DFT results

r2SCAN run on rhombohedral Sr₂Pd₃Au in No. 166 finished: product of resistivity and electron mean free path along the least favourable axis = 22.5 ×10⁻¹⁶ Ω m²
r2SCAN run on BaAg2GaSn in P4/nmm finished: product of resistivity and electron mean free path along the least favourable axis = 98.3 ×10⁻¹⁶ Ω m²
r2SCAN+rVV10 run on Sc2OsPt in Fm-3m, (110) surface finished: surface energy = 2.31 J/m²
r2SCAN run on Sc2GaGe in Amm2 finished: calculated bandgap = 0.00 eV
r2SCAN+rVV10 run on cubic BaZrO₃(110)/cubic TiCoSb(110) finished: work of separation W_sep = 2.30 J/m², shortest nearest-neighbour distance across the interface = 1.87 Å, interface dipole = -1.09 eV
r2SCAN+rVV10 run on monoclinic C₁₄H₁₄MnN₁₀ in No. 14 finished: K/μ = 2.69, longitudinal acoustic velocity = 4.25 km/s, transverse speed of sound = 2.12 km/s, average elastic wave velocity vm = 2.38 km/s, characteristic Debye temperature Θ = 328 K, minimum lattice thermal conductivity κ_min = 1.0 W/m·K
r2SCAN run on beta-gallium oxide, Al_Ga–Oᵢ center finished: E(+/0) - E_VBM = 0.63 eV, E(0/2-) - E_VBM = 2.31 eV
r2SCAN run on Ta₂B contact to β-Ga₂O₃(100) finished: interface energy = -0.01 J/m²
HSE06 with spin–orbit coupling run on Ba5Bi2OSe in P4/mmm, electrons finished: S (300 K, doping 1e+18 cm⁻³) = -326 μV/K, S (300 K, doping 1e+19 cm⁻³) = -148 μV/K, S (300 K, doping 1e+20 cm⁻³) = -43 μV/K
r2SCAN run on tetragonal Mg₅Se₂Te₃ in No. 119, -0.8% uniaxial deformation along [001] finished: elastic strain energy = 0.128 meV atom⁻¹, uniaxial stress (+ tensile, − compressive) = -0.166 GPa
r2SCAN+rVV10 run on La6GaTe5 in C2/m finished: product of resistivity and electron mean free path along the least favourable axis = 26.1 ×10⁻¹⁶ Ω m²
r2SCAN run on Rb(HF)(H2PO4) in Pna21 finished: powder SHG coefficient = 0.05 pm/V, max. d_SHG (all polarizations parallel) = 0.07 pm/V, Miller's rule coefficient Δ = 0.030 pm/V